Calculated properties

r2SCAN meta-GGA predicts that BaPt₅Ge₂ (Immm) has an absorption cross section per particle volume (C_abs/V) for a small sphere immersed in water, 400 to 700 nm of 18 μm²/μm³ and an absorption cross section per particle volume (C_abs/V) for a small sphere immersed in water, 700 to 1350 nm of 5.2 μm²/μm³.

r2SCAN meta-GGA predicts that SrMgZn₁₇ (R3m) has an absorption cross section per particle volume (C_abs/V) for a small sphere immersed in water, 400 to 700 nm of 7.7 μm²/μm³ and an absorption cross section per particle volume (C_abs/V) for a small sphere immersed in water, 700 to 1350 nm of 2.6 μm²/μm³.